[r2SCAN+U] monoclinic Sr3YCo2O8 (Pm): E_above_hull = 39 meV per atom, DOS(EF) = 0.06 per eV per atom, Sommerfeld parameter γ from the bare DOS at EF = 1.8 mJ/(mol K²), ρ_calc = 5.66 g/cm^3
[r2SCAN] orthorhombic TaMnRuPt (Pmmm): E_above_hull = 86 meV per atom, cohesive energy = 6.30 eV/atom, DOS(EF) = 0.52 per eV per atom, Sommerfeld parameter γ from the bare DOS at EF = 4.88 mJ/(mol K²), ρ_calc = 14.76 g/cm^3, formation enthalpy with spin-orbit coupling = -0.510 eV/atom
[r2SCAN] monoclinic Ag2Zn5Ga4 (C2/m): E_above_hull = 117 meV per atom, cohesive energy = 2.13 eV/atom, DOS(EF) = 0.30 per eV per atom, Sommerfeld parameter γ from the bare DOS at EF = 7.9 mJ/(mol K²), ρ_calc = 7.33 g/cm^3
[r2SCAN] tetragonal CaTa2Al4 (I4/mmm): E_above_hull = 69 meV per atom, cohesive energy = 4.90 eV/atom, DOS(EF) = 0.55 per eV per atom, Sommerfeld parameter γ from the bare DOS at EF = 9.03 mJ/(mol K²), ρ_calc = 6.47 g/cm^3, formation enthalpy with spin-orbit coupling = -0.276 eV/atom
[r2SCAN] tetragonal Ca2Cu3ZnGa4 (P-4m2): E_above_hull = 33 meV per atom, cohesive energy = 3.23 eV/atom, DOS(EF) = 0.39 per eV per atom, Sommerfeld parameter γ from the bare DOS at EF = 9.1 mJ/(mol K²), ρ_calc = 5.78 g/cm^3
[r2SCAN] trigonal Ti4CBi2N (P-3m1): E_above_hull = 102 meV per atom, cohesive energy = 5.26 eV/atom, DOS(EF) = 0.63 per eV per atom, Sommerfeld parameter γ from the bare DOS at EF = 11.92 mJ/(mol K²), ρ_calc = 8.43 g/cm^3, formation enthalpy with spin-orbit coupling = -0.775 eV/atom
[r2SCAN] tetragonal Hf4IrPd (P4/mcc): E_above_hull = 71 meV per atom, cohesive energy = 6.70 eV/atom, DOS(EF) = 0.95 per eV per atom, Sommerfeld parameter γ from the bare DOS at EF = 13.50 mJ/(mol K²), ρ_calc = 14.24 g/cm^3, formation enthalpy with spin-orbit coupling = -0.601 eV/atom
[r2SCAN+rVV10] monoclinic Zr3Te4 (C2/m): E_above_hull = 14 meV per atom, cohesive energy = 5.06 eV/atom, DOS(EF) = 0.51 per eV per atom, Sommerfeld parameter γ from the bare DOS at EF = 8.40 mJ/(mol K²), ρ_calc = 6.83 g/cm^3, formation enthalpy with spin-orbit coupling = -1.056 eV/atom
[r2SCAN] trigonal La2Ni3PdGa2 (P3m1): E_above_hull = 39 meV per atom, cohesive energy = 4.53 eV/atom, DOS(EF) = 0.64 per eV per atom, Sommerfeld parameter γ from the bare DOS at EF = 12.00 mJ/(mol K²), ρ_calc = 7.69 g/cm^3
[r2SCAN] tetragonal Sr2MgZn3Ge4 (P-4m2): E_above_hull = 1 meV per atom, cohesive energy = 2.98 eV/atom, DOS(EF) = 0.24 per eV per atom, Sommerfeld parameter γ from the bare DOS at EF = 5.6 mJ/(mol K²), ρ_calc = 5.45 g/cm^3
[r2SCAN] triclinic Au7Ga5 (P-1): E_above_hull = 84 meV per atom, cohesive energy = 3.29 eV/atom, DOS(EF) = 0.27 per eV per atom, Sommerfeld parameter γ from the bare DOS at EF = 7.7 mJ/(mol K²), ρ_calc = 13.53 g/cm^3, formation enthalpy with spin-orbit coupling = -0.113 eV/atom
[r2SCAN] tetragonal Y5Zn2Sb (I4/mcm): E_above_hull = 0.0 meV per atom, cohesive energy = 3.84 eV/atom, DOS(EF) = 0.62 per eV per atom, Sommerfeld parameter γ from the bare DOS at EF = 11.76 mJ/(mol K²), ρ_calc = 5.52 g/cm^3, formation enthalpy with spin-orbit coupling = -0.576 eV/atom
[r2SCAN] HfZr3Rh4 (P4/mmm): E_above_hull = 88 meV per atom, cohesive energy = 6.47 eV/atom, DOS(EF) = 0.94 per eV per atom, Sommerfeld parameter γ from the bare DOS at EF = 17.76 mJ/(mol K²), ρ_calc = 10.22 g/cm^3, formation enthalpy with spin-orbit coupling = -0.819 eV/atom
[r2SCAN+rVV10] orthorhombic CsMnThS3 (Cmcm): E_above_hull = 48 meV per atom, cohesive energy = 5.02 eV/atom, DOS(EF) = 0.20 per eV per atom, Sommerfeld parameter γ from the bare DOS at EF = 2.88 mJ/(mol K²), ρ_calc = 5.09 g/cm^3, formation enthalpy with spin-orbit coupling = -1.719 eV/atom
[r2SCAN] tetragonal ZrVSb (I4/mmm): E_above_hull = 14 meV per atom, cohesive energy = 4.87 eV/atom, DOS(EF) = 0.61 per eV per atom, Sommerfeld parameter γ from the bare DOS at EF = 4.29 mJ/(mol K²), ρ_calc = 7.36 g/cm^3, formation enthalpy with spin-orbit coupling = -0.567 eV/atom
[r2SCAN] monoclinic Cu3Au2Al2 (C2/m): E_above_hull = 58 meV per atom, cohesive energy = 3.88 eV/atom, DOS(EF) = 0.26 per eV per atom, Sommerfeld parameter γ from the bare DOS at EF = 4.27 mJ/(mol K²), ρ_calc = 10.75 g/cm^3, formation enthalpy with spin-orbit coupling = -0.229 eV/atom
[r2SCAN] orthorhombic Y3Ir2Ge3 (Cmcm): E_above_hull = 0.0 meV per atom, cohesive energy = 5.80 eV/atom, DOS(EF) = 0.38 per eV per atom, Sommerfeld parameter γ from the bare DOS at EF = 7.20 mJ/(mol K²), ρ_calc = 8.96 g/cm^3, formation enthalpy with spin-orbit coupling = -1.013 eV/atom
[r2SCAN] trigonal Nb4Ga2CN (P-3m1): E_above_hull = 58 meV per atom, cohesive energy = 6.16 eV/atom, DOS(EF) = 0.33 per eV per atom, Sommerfeld parameter γ from the bare DOS at EF = 6.16 mJ/(mol K²), ρ_calc = 7.89 g/cm^3
[r2SCAN] orthorhombic Li2AmO3 (Cmmm): E_above_hull = 14 meV per atom, cohesive energy = 4.85 eV/atom, DOS(EF) = 0.28 per eV per atom, Sommerfeld parameter γ from the bare DOS at EF = 3.90 mJ/(mol K²), ρ_calc = 6.92 g/cm^3, formation enthalpy with spin-orbit coupling = -2.586 eV/atom
[r2SCAN] tetragonal Sc4RuPt3 (I4/mmm): E_above_hull = 15 meV per atom, cohesive energy = 6.10 eV/atom, DOS(EF) = 0.42 per eV per atom, Sommerfeld parameter γ from the bare DOS at EF = 7.92 mJ/(mol K²), ρ_calc = 10.4 g/cm^3, formation enthalpy with spin-orbit coupling = -1.148 eV/atom
[r2SCAN+rVV10] monoclinic Sn4SeS5 (C2/m): E_above_hull = 104 meV per atom, cohesive energy = 3.60 eV/atom, DOS(EF) = 0.27 per eV per atom, Sommerfeld parameter γ from the bare DOS at EF = 6.4 mJ/(mol K²), ρ_calc = 4.61 g/cm^3, formation enthalpy with spin-orbit coupling = -0.402 eV/atom
[r2SCAN] tetragonal Ag2In2Bi (P4/mbm): E_above_hull = 143 meV per atom, cohesive energy = 2.49 eV/atom, DOS(EF) = 0.37 per eV per atom, Sommerfeld parameter γ from the bare DOS at EF = 4.35 mJ/(mol K²), ρ_calc = 9.28 g/cm^3, formation enthalpy with spin-orbit coupling = 0.080 eV/atom
[r2SCAN] Y3MgIr2 (P4/mmm): E_above_hull = 97 meV per atom, cohesive energy = 5.36 eV/atom, DOS(EF) = 0.48 per eV per atom, Sommerfeld parameter γ from the bare DOS at EF = 6.78 mJ/(mol K²), ρ_calc = 8.30 g/cm^3, formation enthalpy with spin-orbit coupling = -0.627 eV/atom
[r2SCAN] tetragonal Li2Pt2Zn3Al (P-4m2): E_above_hull = 0.0 meV per atom, cohesive energy = 3.48 eV/atom, DOS(EF) = 0.28 per eV per atom, Sommerfeld parameter γ from the bare DOS at EF = 5.20 mJ/(mol K²), ρ_calc = 9.45 g/cm^3, formation enthalpy with spin-orbit coupling = -0.656 eV/atom
[r2SCAN] monoclinic Ca3RhGa3 (C2/m): E_above_hull = 24 meV per atom, cohesive energy = 3.50 eV/atom, DOS(EF) = 0.60 per eV per atom, Sommerfeld parameter γ from the bare DOS at EF = 9.80 mJ/(mol K²), ρ_calc = 4.39 g/cm^3
[r2SCAN] tetragonal SrNi2B2N (I4/mmm): E_above_hull = 100 meV per atom, cohesive energy = 5.33 eV/atom, DOS(EF) = 0.53 per eV per atom, Sommerfeld parameter γ from the bare DOS at EF = 7.50 mJ/(mol K²), ρ_calc = 5.94 g/cm^3
[r2SCAN+rVV10] As8Se9 (R-3m): E_above_hull = 36 meV per atom, cohesive energy = 2.96 eV/atom, DOS(EF) = 0.009 per eV per atom, Sommerfeld parameter γ from the bare DOS at EF = 0.3 mJ/(mol K²), ρ_calc = 5.56 g/cm^3
[r2SCAN] tetragonal LaPdCuGa2 (I-4m2): E_above_hull = 46 meV per atom, cohesive energy = 4.16 eV/atom, DOS(EF) = 0.85 per eV per atom, Sommerfeld parameter γ from the bare DOS at EF = 10.05 mJ/(mol K²), ρ_calc = 7.78 g/cm^3
[r2SCAN] NbV2Ga2 (C2/m): E_above_hull = 100 meV per atom, cohesive energy = 4.53 eV/atom, DOS(EF) = 0.48 per eV per atom, Sommerfeld parameter γ from the bare DOS at EF = 5.70 mJ/(mol K²), ρ_calc = 7.46 g/cm^3
[r2SCAN+rVV10] monoclinic Ag5SiTe6 (C2/m): E_above_hull = 52 meV per atom, cohesive energy = 3.00 eV/atom, DOS(EF) = 0.44 per eV per atom, Sommerfeld parameter γ from the bare DOS at EF = 12.5 mJ/(mol K²), ρ_calc = 7.58 g/cm^3, formation enthalpy with spin-orbit coupling = -0.021 eV/atom
[r2SCAN] hexagonal La5Sn3C (P63/mcm): E_above_hull = 47 meV per atom, cohesive energy = 4.87 eV/atom, DOS(EF) = 0.74 per eV per atom, Sommerfeld parameter γ from the bare DOS at EF = 15.66 mJ/(mol K²), ρ_calc = 6.41 g/cm^3, formation enthalpy with spin-orbit coupling = -0.754 eV/atom
[r2SCAN] ScHfZr2N4 (P2/m): E_above_hull = 17 meV per atom, cohesive energy = 7.14 eV/atom, DOS(EF) = 0.28 per eV per atom, Sommerfeld parameter γ from the bare DOS at EF = 5.20 mJ/(mol K²), ρ_calc = 8.16 g/cm^3, formation enthalpy with spin-orbit coupling = -2.020 eV/atom